First-principles data

| Formula | Symmetry | Method | Result |
|---|---|---|---|
| Ge1 Mn1 S3 | P2_1/c, monoclinic | r²SCAN | mean spins with what they induce (Mn) 4.89 μB |
| CaO2 (calcium dioxide) | C2/c, monoclinic | r²SCAN | bulk modulus 99 GPa |